Computed values

TeO3(0001) [R-3c] deposited on SeO2(100) [P42/mbc] by r²SCAN+rVV10 with HSE06 band edges -> barrier height for holes going from TeO3 to SeO2 -2.18 eV, barrier height for electrons going from SeO2 to TeO3 -4.05 eV
Pnma SrCaSn(100) on P2/c ZnWO4(010) by r²SCAN+rVV10 with HSE06 band edges -> barrier height for holes going from SrCaSn to ZnWO4 4.20 eV, barrier height for electrons going from ZnWO4 to SrCaSn 0.47 eV
InGaSb2(112) [P-4m2] [zincblende (110)] deposited on CuInTe2(110) [I-42d], fit 2 by r²SCAN+rVV10 (remark: not checked against measurements) -> barrier height for holes going from InGaSb2 to CuInTe2 0.20 eV, barrier height for electrons going from CuInTe2 to InGaSb2 -0.23 eV
InP(110) [F-43m] deposited on GaAs(110) [F-43m] by r²SCAN+rVV10 with dielectric-dependent hybrid r²SCAN band edges -> barrier height for holes going from InP to GaAs -0.36 eV
Te(10-10) [P3121] deposited on CaO2H2(0001) [P-3m1] by r²SCAN+rVV10 with HSE06 band edges -> barrier height for holes going from Te to CaO2H2 1.71 eV, barrier height for electrons going from CaO2H2 to Te -4.02 eV
CdSnAs2(100) [I-42d] deposited on GaSb(100) [F-43m], fit 2 by r²SCAN+rVV10 (remark: not checked against measurements) -> barrier height for holes going from CdSnAs2 to GaSb -0.49 eV, barrier height for electrons going from GaSb to CdSnAs2 -0.78 eV
ZnO(10-10) [P63mc] deposited on Zr3N4(100) [Pnma] by r²SCAN+rVV10 with HSE06 band edges -> barrier height for holes going from ZnO to Zr3N4 -1.32 eV, barrier height for electrons going from Zr3N4 to ZnO -0.75 eV
MoTe2(0001) [P63/mmc] deposited on V2O5(001) [P21/m] by r²SCAN+rVV10 with HSE06 band edges -> barrier height for holes going from MoTe2 to V2O5 2.15 eV, barrier height for electrons going from V2O5 to MoTe2 0.525 eV
BeTe(110) [F-43m] deposited on GaAs(110) [F-43m] by r²SCAN+rVV10 with HSE06 band edges -> barrier height for holes going from BeTe to GaAs -0.35 eV, barrier height for electrons going from GaAs to BeTe 0.72 eV
Pnma NdScO3(001) on Fd-3m Ge(110), fit 2 by r²SCAN+rVV10 with HSE06 band edges (remark: 4f levels left out) -> barrier height for holes going from NdScO3 to Ge -3.69 eV, barrier height for electrons going from Ge to NdScO3 1.76 eV
CsPbBr3(110) [Pm-3m] deposited on Ge(100) [Fd-3m], fit 4 by r²SCAN+rVV10 with HSE06 band edges -> barrier height for holes going from CsPbBr3 to Ge -1.15 eV, barrier height for electrons going from Ge to CsPbBr3 -0.799 eV
BaO(100) [Fm-3m] deposited on SiO2(001) [P41212] by r²SCAN+rVV10 with HSE06 band edges -> barrier height for holes going from BaO to SiO2 3.28 eV, barrier height for electrons going from SiO2 to BaO -1.05 eV
WS2(0001) [P63/mmc] deposited on GaAs(110) [F-43m] by r²SCAN+rVV10 with HSE06 band edges -> barrier height for holes going from WS2 to GaAs -0.328 eV, barrier height for electrons going from GaAs to WS2 -0.130 eV
Cs2P3(111) [Fmmm] deposited on CaO(100) [Fm-3m], fit 2 by r²SCAN+rVV10 with HSE06 band edges -> barrier height for holes going from Cs2P3 to CaO 2.32 eV, barrier height for electrons going from CaO to Cs2P3 -1.60 eV
P21/m V2O5(001) on Pnnm FeP2(010) by r²SCAN+rVV10 with HSE06 band edges -> barrier height for holes going from V2O5 to FeP2 -1.41 eV, barrier height for electrons going from FeP2 to V2O5 -0.189 eV
CuI(110) [F-43m] deposited on CuInSe2(110) [I-42d] by r²SCAN+rVV10 (remark: not checked against measurements) -> barrier height for holes going from CuI to CuInSe2 0.22 eV, barrier height for electrons going from CuInSe2 to CuI 1.74 eV